Computed values

- C$_{14}$H$_{13}$BrO$_{3}$ in P$\bar{1}$, #2: r²SCAN+rVV10 formation energy -0.19 eV per atom
- Sc6C2O in C2/m: r2SCAN resistivity times mean free path along worst axis 79.1 ×10⁻¹⁶ Ω m²
- AgAlSiTe4 in I-4, (101) surface: r²SCAN+rVV10 surface energy 0.51 J/m²
- mackinawite (FeS) in P4/nmm, neutral Fe vacancy, Fe-rich: r²SCAN+rVV10 unrelaxed formation energy 0.90 eV
- C$_{3}$IN in P2$_{1}$/m, #11: r²SCAN+D3(BJ) lowest optical phonon at the zone centre (negative if imaginary) 32.04 cm⁻¹
- ZrSe$_{3}$ (zirconium triselenide) in P2$_{1}$/m, #11: r²SCAN+rVV10 electrons per atom (filled shells, Zr 4d) 2.8, electrons per atom (filled shells, Se 4p) 4.3, band centre from the valence band top (filled shells, Se 4p) -2.81 eV
- rubidium samarium silver selenide (RbSm$_{2}$Ag$_{3}$Se$_{5}$) in Cmcm, #63: r²SCAN+rVV10 electrons per atom (filled shells, Rb 4p) 6.0, band centre from the valence band top (filled shells, Rb 4p) -10.88 eV, electrons per atom (filled shells, Ag 4d) 9.8, band centre from the valence band top (filled shells, Ag 4d) -3.88 eV, electrons per atom (filled shells, Sm 5d) 1.9, electrons per atom (filled shells, Se 4p) 4.8
- dzharkenite (iron diselenide), fluorine replacing selenium (F$_{\mathrm{Se}}$): r²SCAN with HSE06 band edges transition level above valence band (+1/0) 1.23 eV, transition level below conduction band (+1/0) 0.35 eV
- Ni$_{3}$(O$_{2}$)$_{4}$(01$\bar{1}$2) surface in R$\bar{3}$, #148, terminated by a half-occupied layer of NiO$_{2}$, with O beneath: r2SCAN work function 6.22 eV
- Ca2Pt3PdAl4 in P-4m2, neutral Ca-on-Al antisite (site 3 of 3), 30-atom cell: HISS density of states within about 0.4 eV of the Fermi level 0.343 states/eV per atom
- Bi2O3 in P-3m1: HSE06 theoretical band gap 1.98 eV; vs expt.: Bi2O3 (tetragonal): band gap 2.78 eV
- K$_{2}$PbO$_{2}$ (potassium plumbite) in P$\bar{1}$, #2, (010) slab, Pb-terminated, with K beneath, from the bulk band edges: r2SCAN surface ionization energy 3.64 eV
- Ta-Tc compound TaTc in Pm$\bar{3}$m, #221: r2SCAN states at the Fermi level per eV per atom of its element (Ta 5d) 0.15, states at the Fermi level per eV per atom of its element (Tc 4d) 0.16
- Ti$_{2}$AlN MAX phase, dilute-limit Co incorporation: r2SCAN (remark: it replaces Al; with a chemical potential of -0.78 eV for the replaced atom) heat of solution from its element 0.51 eV
- Cu$_{2}$CdSiSe$_{2}$S$_{2}$ in Fmm2, #42: r2SCAN (remark: signs depend on the cell's orientation) second-harmonic coefficient (d32) 28.6 pm/V, second-harmonic coefficient (d33) 18.9 pm/V, second-harmonic coefficient (d31) -0.94 pm/V
- Sc-Ag-Ga compound ScAg$_{2}$Ga$_{2}$ in I4/mmm, #139, on the lattice of YAg2Ga2: PET-MAD-S 1.6 (machine-learned potential) (remark: without LO-TO splitting) highest zone-center phonon 271 cm⁻¹
- barium ruthenium tantalum oxide (BaRuTaO$_{6}$) in P312, #149: r²SCAN shifted to the HSE06 gap refractive index at 589 nm (across c) 2.29, refractive index at 589 nm (along c) 2.08
- zirconium zinc carbide (Zr$_{3}$Zn$_{3}$C) in Fd$\bar{3}$m, #227, (311) slab: r2SCAN surface energy 2.03 J/m²
- NaSr$_{2}$AsI$_{2}$ in P$\bar{3}$m1, #164: r2SCAN volume 35.4 Å³ per atom
- Sr$_{3}$SiO$_{5}$ (strontium oxyorthosilicate) in P4/ncc, #130: r2SCAN rms displacement at 298 K (Sr, c) 0.086 Å, rms displacement at 298 K (Sr, perpendicular to c) 0.087 Å, rms displacement at 298 K (Si, c) 0.062 Å, rms displacement at 298 K (Si, perpendicular to c) 0.073 Å, rms displacement at 298 K (O, c) 0.101 Å, rms displacement at 298 K (O, perpendicular to c) 0.105 Å
- P63/mmc Hf(10-10) on P-1 HfZrO4(001) [baddeleyite (001)]: r²SCAN+rVV10 shortest distance across 2.05 Å, interface dipole 0.27 eV
- SrCa2P2 in P-3m1, Sr vacancy, in the growth that favours it most: r²SCAN+rVV10 with HSE06 band edges (remark: further charges may be stable) formation energy with Fermi level in mid gap 2.12 eV
- Ga$_{3}$B$_{3}$As$_{4}$Sb$_{2}$ in P3m1, #156: r²SCAN+D3(BJ) (remark: doubtful: it includes the strain energy of another functional's geometry) formation energy 0.08 eV per atom
- Ba2NiP in R3m: r²SCAN+rVV10 field gradient Vzz (Ni) 7.98 ×10²¹ V/m², field gradient's asymmetry (Ni) 0.00, quadrupole coupling size (Ni) 31.3 MHz, highest NQR line (Ni) 15.6 MHz, field gradient Vzz (P) -2.45 ×10²¹ V/m², field gradient's asymmetry (P) 0.00
- barium copper scandium telluride (BaCuScTe$_{3}$) in Cmcm, #63, n-type conduction: HSE06+SOC Seebeck coefficient at 600 K (doping 1e+18 per cm³) -502 μV/K, Seebeck coefficient at 600 K (doping 1e+19 per cm³) -316 μV/K, Seebeck coefficient at 600 K (doping 1e+20 per cm³) -139 μV/K, Seebeck coefficient at 600 K (doping 1e+21 per cm³) -44 μV/K
- Sc-Os-Rh compound Sc$_{2}$OsRh in Fm$\bar{3}$m, #225: r2SCAN absorption of a small sphere in water (400 to 700 nm) 18 μm²/μm³, absorption of a small sphere in water (700 to 1350 nm) 6.4 μm²/μm³
- potassium copper iron bromide (KCuFeBr$_{5}$) in P1, #1: r²SCAN+U+rVV10 formation energy -0.93 eV per atom
- cubic calcium(110)/orthorhombic BaSiN$_{2}$(010) contact: r²SCAN+rVV10 with HSE06 band edges (remark: this method failed a lab check: a barrier's change between two metals on one substrate) electron barrier 1.31 eV, hole barrier 2.83 eV
- InTe in R3m, In vacancy, site 3a at 0 0 0.1, in the growth that favours it most: r²SCAN+rVV10 with HSE06 band edges (remark: further charges may be stable) formation energy with Fermi level in mid gap 0.83 eV
- copper indium oxide (Cu$_{6}$InO$_{8}$) in Fm$\bar{3}$m, #225: r2SCAN wavelength (dip in reflectance) 620 nm, reflectance (dip in reflectance) 15 %
- cesium lithium gold antimonide (CsLiAuSb) in R3m, #160: r²SCAN+rVV10 quadrupole coupling size (Li) 0.243 MHz, highest NQR line (Li) 0.121 MHz, field gradient Vzz (Sb) -16.0 ×10²¹ V/m², field gradient's asymmetry (Sb) 0.00, quadrupole coupling size (Sb) 210 MHz, highest NQR line (Sb) 62.9 MHz
- Ru-Pt compound RuPt in Pmma, #51, on the lattice of RuRh: r2SCAN mean distance to the nearest neighbour 2.629 Å, mean distance from the Pt site to its 12 nearest neighbours 2.682 Å